According to DFT (PBEsol), Cu7Co (space group Fm-3m) (remark: not the ground state) has a unit cell volume (Z = 4) of 357.7 Å³ and a volume per atom of 11.18 Å³. At the r2SCAN meta-GGA level, the Sr-Au compound SrAu₅ (space group P6/mmm) shows a volume of the unit cell (Z = 1) of 127.8 Å³.